DFT results

Compound; Space group; Method; Remark; Result
HfGaGe; No. 63; DFT-r2SCAN; -; "cell volume V 211.8 Å³; number of formula units Z 4"
MnSn₂; No. 123; PET-OMat-S (machine-learned potential); not the ground state; cell volume V (3 atoms) 69.93 Å³